Simulation summary

| Crystal | Symmetry | Case | Functional | Remark | Result |
|---|---|---|---|---|---|
| Zr2N2Se | P6_3/mmc | N_{i} defect, in the growth that favours it most | r2SCAN with HSE06 band edges | - | defect formation energy ΔHD,q (q = +1, EF = EV) 4.11 eV; defect formation energy ΔHD,q (q = 0, EF = EV) 4.43 eV; defect formation energy ΔHD,q (q = -1, EF = EV) 5.13 eV; defect formation energy ΔHD,q (q = -2, EF = EV) 6.50 eV; defect formation energy ΔHD,q (q = -3, EF = EV) 7.10 eV |
| Y2ScN3 | P-3m1 | Mn_{Sc} defect, in the growth that favours it most | r2SCAN with HSE06 band edges | further charges may be stable | defect formation energy ΔHD,q (q = -1, EF = EV) 2.16 eV |
| Cu4CdZnSn2S8 | P-42m | F_{S} defect, site 4n at 0.26 0.26 0.14, in the growth that favours it most | r2SCAN with HSE06 band edges | - | defect formation energy ΔHD,q (q = +1, EF = EV) 0.46 eV; defect formation energy ΔHD,q (q = -1, EF = EV) 1.99 eV |
| Ag2Al2Te3Se | C2 | Se_{Te} defect, site 4c at 0.25 0.73 0.73, in the growth that favours it most | r2SCAN+rVV10 with HSE06 band edges | - | defect formation energy ΔHD,q (q = 0, EF = EV) 0.11 eV |